Simulation summary

HgSnBiAs (space group I212121) by LDA → cell volume V (Z = 4) 503.9 Å³
CuPt7 (space group Fm-3m, no. 225) by r²SCAN → cell volume (Z = 4) 476.8 Å³
Pt7Ti (space group Fm-3m, no. 225) by EAM (force field) → volume of the conventional unit cell 487.8 Å³, number of formula units Z 4
Ti2ZrHfS8 (space group P422, no. 89) by MACE-MPA-0 (machine-learned potential) → unit-cell volume 236.2 Å³, number of formula units Z 1
SnB2ZrS3O3 (space group P1) by HSE → cell volume (Z = 1) 182.6 Å³
lonsdaleite-type Sn by PET-OMAD-S (machine-learned potential) → volume of the unit cell (4 atoms) 139.1 Å³
Ga2Cu2PdNiHf2 (space group P-4m2, no. 115) by r²SCAN → cell volume V 117.8 Å³, number of formula units Z 1
Al3CdY3Ge2 (space group P-62m, no. 189) by optB88-vdW → unit-cell volume 190.5 Å³, number of formula units Z 1
Cd4Zn2Se3STe2 (space group C2) by r²SCAN+D4 → volume of the unit cell (24 atoms) 665.8 Å³
P (space group Pa-3) by rev-vdW-DF2 → volume of the conventional unit cell 261.5 Å³, number of atoms in the cell 8
AlLiS2 (space group R-3m, no. 166) by GGA-PBEsol → unit cell volume (hexagonal axes) 230.8 Å³, number of atoms in the cell 12
FeMgSiO4 (space group Pnma, no. 62) by r²SCAN+U → unit cell volume 298.2 Å³, number of atoms in the cell 28
Rb2MgGeTe4 (space group I-42m) by r²SCAN+rVV10 → unit cell volume 554.1 Å³, number of formula units Z 2
Ir3La (space group R-3m, no. 166) by r²SCAN+D4 → unit cell volume (hexagonal axes) 661.3 Å³, number of formula units Z 9
Cd4Br3Cl5 (space group R3m, no. 160) by HSEsol → unit cell volume (hexagonal axes) 994.3 Å³, number of atoms in the cell 36
IrRuZrSc (space group F-43m, no. 216) by optB88-vdW → volume of the conventional unit cell (Z = 4) 273.5 Å³